First-principles data

r2SCAN+rVV10 predicts that Ac3AlSe6 (Cmc2_1) has an elastic shear modulus of 19 GPa and a Young's modulus of elasticity of 50 GPa.

DFT (r2SCAN) predicts that Cr2InC (P63/mmc) has an elastic shear modulus of 84 GPa and a Young's modulus of elasticity of 204 GPa.

DFT (r2SCAN) predicts that NiSn (C2/m) has an elastic shear modulus of 63 GPa and a Young's modulus of elasticity of 162 GPa.

DFT (r2SCAN) predicts that In2Ni8P (P4/mmm) has an elastic shear modulus of 75.3 GPa, a Young's modulus of elasticity of 199 GPa, a Poisson ratio of 0.32, a density of 8.95 g cm⁻³, a bulk modulus (K) of 182 GPa and a universal elastic anisotropy index of 0.50.

DFT (r2SCAN) gives Nb4S6Te2Ti (P6_3/mmc) an elastic shear modulus of 62 GPa and a Young's modulus of elasticity of 146 GPa.

r2SCAN+U+rVV10 gives O11Sr4V4 (Pm) an elastic shear modulus of 83 GPa and a Young's modulus of elasticity of 209 GPa.

DFT (r2SCAN) gives Heusler MnRh2Sn (Fm-3m) an elastic shear modulus of 69.1 GPa, a Young's modulus of elasticity of 185 GPa, a Poisson ratio of 0.34, a density of 10.3 g cm⁻³, a bulk modulus (K) of 187 GPa and a universal elastic anisotropy index of 1.7.

DFT (r2SCAN) predicts that AgLa2Mg (P4/mmm) has an elastic shear modulus of 16.9 GPa, a Young's modulus of elasticity of 44.6 GPa, a Poisson ratio of 0.32, a density of 5.76 g cm⁻³, a bulk modulus (K) of 42.0 GPa and a universal elastic anisotropy index of 2.9.

r2SCAN+rVV10 gives PbTb2Te4 (P2/m) an elastic shear modulus of 24 GPa and a Young's modulus of elasticity of 59 GPa.

r2SCAN+rVV10 gives Sc5GeS5 (C2/m) an elastic shear modulus of 60 GPa and a Young's modulus of elasticity of 146 GPa.

DFT (r2SCAN) predicts that Pt4Rh2V (C2/m) has an elastic shear modulus of 114 GPa, a Young's modulus of elasticity of 299 GPa, a Poisson ratio of 0.31, a density of 17 g cm⁻³, a bulk modulus (K) of 258 GPa and a universal elastic anisotropy index of 0.45.

r2SCAN+U gives CaMn2O14P4 (P1) an elastic shear modulus of 38.0 GPa, a Young's modulus of elasticity of 95.1 GPa, a Poisson ratio of 0.25, a density of 3.25 g cm⁻³, a bulk modulus (K) of 47.2 GPa and a universal elastic anisotropy index of 2.8.

DFT (r2SCAN) predicts that Cr3MnAl2 (P4mm) has an elastic shear modulus of 85 GPa.

r2SCAN+rVV10 predicts that BaBiCdNa (F-43m) has an elastic shear modulus of 11 GPa and a Young's modulus of elasticity of 28 GPa.

DFT (r2SCAN) predicts that AlCa2Ge2 (C2/m) has an elastic shear modulus of 28.8 GPa, a Young's modulus of elasticity of 72.7 GPa, a Poisson ratio of 0.26, a density of 3.64 g cm⁻³, a bulk modulus (K) of 49.7 GPa and a universal elastic anisotropy index of 0.81.

r2SCAN+rVV10 gives Hf7N8 (P-1) an elastic shear modulus of 173 GPa and a Young's modulus of elasticity of 423 GPa.

r2SCAN+U predicts that Al2CoLa3O9 (P-3m1) has an elastic shear modulus of 141 GPa, a Young's modulus of elasticity of 347 GPa, a Poisson ratio of 0.23, a density of 6.87 g cm⁻³, a bulk modulus (K) of 214 GPa and a universal elastic anisotropy index of 0.04.

DFT (r2SCAN) predicts that GaNi2Zn2 (C2/m) has an elastic shear modulus of 49.7 GPa, a Young's modulus of elasticity of 134 GPa, a Poisson ratio of 0.35, a density of 8.64 g cm⁻³, a bulk modulus (K) of 150 GPa and a universal elastic anisotropy index of 7.5.

r2SCAN+rVV10 predicts that NdRbS2 (R-3m) has an elastic shear modulus of 27.4 GPa, a Young's modulus of elasticity of 68.3 GPa, a Poisson ratio of 0.25, a density of 4.20 g cm⁻³, a bulk modulus (K) of 44.9 GPa and a universal elastic anisotropy index of 0.62.

DFT (r2SCAN) predicts that ordered HfSb0.5As0.5 (R3m) has an elastic shear modulus of 65.4 GPa, a Young's modulus of elasticity of 166 GPa, a Poisson ratio of 0.27, a density of 10.6 g cm⁻³, a bulk modulus (K) of 119 GPa and a universal elastic anisotropy index of 0.96.

DFT (r2SCAN) gives AgBa2GaRh (P4/nmm) an elastic shear modulus of 12.7 GPa, a Young's modulus of elasticity of 32.2 GPa, a Poisson ratio of 0.27, a density of 5.69 g cm⁻³, a bulk modulus (K) of 17.0 GPa and a universal elastic anisotropy index of 3.7.

DFT (r2SCAN) predicts that CuAu2Zn (P4/mmm) has an elastic shear modulus of 27.1 GPa, a Young's modulus of elasticity of 76.7 GPa, a Poisson ratio of 0.41, a density of 14.4 g cm⁻³, a bulk modulus (K) of 146 GPa and a universal elastic anisotropy index of 5.4.

r2SCAN+U predicts that FeO8PtSr4 (Cmmm) has an elastic shear modulus of 63.5 GPa, a Young's modulus of elasticity of 162 GPa, a Poisson ratio of 0.27, a density of 6.31 g cm⁻³, a bulk modulus (K) of 118 GPa and a universal elastic anisotropy index of 0.05.

DFT (r2SCAN) gives BaRh4P2 (P42/mnm) an elastic shear modulus of 45.9 GPa, a Young's modulus of elasticity of 125 GPa, a Poisson ratio of 0.37, a density of 8.87 g cm⁻³, a bulk modulus (K) of 152 GPa and a universal elastic anisotropy index of 3.3.

r2SCAN+U gives O8P2SrV (C2/m) an elastic shear modulus of 52.6 GPa, a Young's modulus of elasticity of 128 GPa, a Poisson ratio of 0.22, a density of 3.59 g cm⁻³, a bulk modulus (K) of 67.7 GPa and a universal elastic anisotropy index of 0.72.

DFT (r2SCAN) predicts that InO4Sb (P2_1/c) has an elastic shear modulus of 91 GPa and a Young's modulus of elasticity of 235 GPa.

r2SCAN+U gives GaMoO6Zr (P4_2nm) an elastic shear modulus of 100 GPa, a Young's modulus of elasticity of 261 GPa, a Poisson ratio of 0.31, a density of 5.75 g cm⁻³, a bulk modulus (K) of 222 GPa and a universal elastic anisotropy index of 0.98.

DFT (r2SCAN) gives C3Nb2P3Ti4 (C2/c) an elastic shear modulus of 144 GPa, a Young's modulus of elasticity of 352 GPa, a Poisson ratio of 0.22, a density of 5.42 g cm⁻³, a bulk modulus (K) of 208 GPa and a universal elastic anisotropy index of 0.32.

r2SCAN+rVV10 gives Ag3SbTe3 (Pnma) an elastic shear modulus of 8 GPa and a Young's modulus of elasticity of 22 GPa.

DFT (r2SCAN) gives Ni4Ti3 (R-3) an elastic shear modulus of 40.2 GPa, a Young's modulus of elasticity of 112 GPa, a Poisson ratio of 0.40, a density of 6.99 g cm⁻³, a bulk modulus (K) of 181 GPa and a universal elastic anisotropy index of 1.4.

DFT (r2SCAN) gives Ca5Ge3Y (Imm2) an elastic shear modulus of 27 GPa and a Young's modulus of elasticity of 67 GPa.

DFT (r2SCAN) gives CaGa2Ni4 (P4_2/mnm) an elastic shear modulus of 52 GPa and a Young's modulus of elasticity of 137 GPa.